According to HISS+SOC, Mo4W5 (space group P-3m1) (+4.5% shear strain between [1-100] and [0001]) has a mean density of states in a window of roughly ±0.2 eV centred on E_F of 0.286 states/eV per atom and a shearing stress (τ) of 8.444 GPa.

At the HSE06 level, hexagonal SrPtAg4 (space group P-6m2) shows a mean density of states in a window of roughly ±0.2 eV centred on E_F of 0.229 states/eV per atom.

According to rev-vdW-DF2, CsCl-type PtZr has a mean density of states in a window of roughly ±0.2 eV centred on E_F of 1.038 states/eV per atom and an average Fermi velocity of 5.507 10⁵ m/s.

According to HSEsol, a tetragonal Fe5WSi4(110) slab (space group P4/mmm) (5.8 Å film) has a mean density of states in a window of roughly ±0.2 eV centred on E_F of 0.326 states/eV per atom.